DFT results

When AgAlSe2(101) on top of AgGaSe2(101) is calculated with r²SCAN+rVV10 with dielectric-dependent hybrid r²SCAN band edges (remark: not checked against measurements), the valence band offset E_v(AgAlSe2) − E_v(AgGaSe2) is -0.44 eV and the conduction band offset E_c(AgAlSe2) − E_c(AgGaSe2) is 0.74 eV.
We ran r²SCAN+rVV10 with HSE06 band edges on I-42d CuAlSe2(110) on R-3m Ba3V2O8(01-12) and found that its valence band offset E_v(CuAlSe2) − E_v(Ba3V2O8) is 3.16 eV and its conduction band offset E_c(CuAlSe2) − E_c(Ba3V2O8) is 0.13 eV.